Simulation summary

Cu2HgGe0.267Sn0.733S4 (space group I-42m, No. 121), random alloy
functional: DFT (r2SCAN)
energy of formation: -0.38 eV/atom

Al3O3N (space group R-3m), C on O's site, in the growth that favours it most
functional: r²SCAN with HSE06 band edges
remark: further charges may be stable
formation energy with Fermi level at valence band top (charge +3): -0.28 eV
formation energy with Fermi level at valence band top (charge +2): 0.64 eV
formation energy with Fermi level at valence band top (charge +1): 1.84 eV
formation energy with Fermi level at valence band top (charge 0): 4.21 eV
formation energy with Fermi level at valence band top (charge -1): 6.63 eV

rhombohedral MgCrTi(PO4)3 (space group R3c, No. 161)
functional: hybrid DFT (HSE06)
sizes of the largest moments within atomic spheres (Cr): 2.41 μB

trigonal Ti-Nb-V compound TiNb3V8 (space group P3m1, No. 156)
functional: DFT (r2SCAN)
highest phonon energy: 42 meV

triclinic strontium iron oxide Sr4Fe3O10 (space group P-1, No. 2)
functional: r²SCAN+U
nearest neighbours (Fe–O): 1.76 Å
nearest neighbours (Sr–O): 2.38 Å

cubic Ti-Ir-Be compound TiIr2Be (space group Fm-3m, No. 225)
functional: DFT (r2SCAN)
reflectance (450 nm): 48 %
reflectance (550 nm): 58 %
reflectance (633 nm): 58 %
reflectance (650 nm): 58 %

tetragonal yttrium scandium titanium germanide Y2ScTiGe2 (space group P42/mmc, No. 131), interstitial N atom
functional: DFT (r2SCAN)
binding energy of one added N atom: 3.93 eV
volume that one added N atom takes up: 1.8 Å³
change of the cell's net moment with one N atom added: -0.93 μB

rhombohedral Ba-Ca-Mg compound Ba3Ca2Mg7 (space group R-3m, No. 166)
functional: DFT (r2SCAN)
volume: 35.3 Å³/atom

orthorhombic cesium cadmium gold selenide CsCdAuSe2 (space group Cmme, No. 67)
functional: r²SCAN+rVV10
energy above hull: 0.0 meV/atom
cohesive energy: 3.11 eV/atom
density: 6.62 g/cm³
formation energy with spin-orbit coupling: -0.832 eV/atom

tetragonal Pd-Au-Ag-In compound PdAuAgIn (space group I-4m2, No. 119), -1.2% biaxial strain in the (100) plane
functional: hybrid DFT (HSE06)
lowest optical phonon at the zone centre (negative if imaginary): 88.83 cm⁻¹

monoclinic copper nickel zirconium telluride CuNiZrTe3 (space group C2/m, No. 12)
functional: DFT (r2SCAN)
net moment: 0.00 μB/atom

YHf3N5 (space group C2/m)
functional: DFT (r2SCAN)
net moment: 0.00 μB/atom

cubic Ni-Pd compound NiPd7 (space group Fm-3m, No. 225)
functional: PBEsol+DMFT at 600 K with a fixed double counting, paramagnetic
paramagnet's gap by DMFT: 0.0 eV
largest instantaneous local moment along one axis by DMFT: 1.06 μB
paramagnet's largest lasting local moment along one axis by DMFT: 0.84 μB

LaSBr (space group Pnma)
functional: r²SCAN+rVV10
shear modulus: 25 GPa
Young's modulus: 65 GPa

orthorhombic MoTi3CN (space group Amm2, No. 38)
functional: HISS
density of states within about 0.2 eV of the Fermi level: 0.290 states/eV per atom

Ba3MnSn2O9 (space group P-3m1), at 300 K
functional: r²SCAN+U
frequency below which heat is carried (50%): 63 cm-1
frequency below which heat is carried (90%): 203 cm-1

tetragonal silver titanium fluoride Ag2TiF6 (space group P42/mnm, No. 136)
functional: DFT (r2SCAN)
computed band gap: 2.61 eV

trigonal RbK2Gd(PO4)2 (space group P-3m1, No. 164)
functional: DFT (r2SCAN)
gap slope with pressure: 27.6 meV/GPa
computed gap slope with log volume: -1.28 eV
computed least direct gap slope with log volume: -1.69 eV
log moment slope with log volume: 0.01
hydrostatic bulk modulus: 46.2 GPa

cubic Sc-Ni-Ga compound Sc12Ni6Ga (space group Im-3, No. 204)
functional: DFT (r2SCAN)
field gradient Vzz (Sc): -1.61 ×10²¹ V/m²
field gradient's asymmetry (Sc): 0.56
quadrupole coupling size (Sc): 8.55 MHz
highest NQR line (Sc): 1.77 MHz
field gradient Vzz (Ni): -7.16 ×10²¹ V/m²
field gradient's asymmetry (Ni): 0.78

orthorhombic Sc-Zr-In compound ScZr2In (space group Cmcm, No. 63)
functional: DFT (r2SCAN)
states at the Fermi level per eV per atom of its element (Sc 3d): 0.71
states at the Fermi level per eV per atom of its element (Zr 4d): 0.96
states at the Fermi level per eV per atom of its element (In 5s): 0.009
states at the Fermi level per eV per atom of its element (In 5p): 0.19

tetragonal Ta-V-Ru compound Ta2VRu (space group P4/mmm, No. 123)
functional: DFT (r2SCAN)
bulk modulus: 241 GPa

Ni2IrZn (space group Cmmm)
functional: DFT (r2SCAN)
volume: 12.1 Å³/atom

NiTi3Sn2(PO4)6 (space group R3), 119Sn Mössbauer spectrum
functional: DFT (r2SCAN)
mean isomer shift against CaSnO3 or SnO2: 3.74 mm/s

tetragonal Ag2MgGeO4 (space group I-4, No. 82)
functional: an optimally tuned hybrid with spin-orbit coupling
computed band gap: 3.46 eV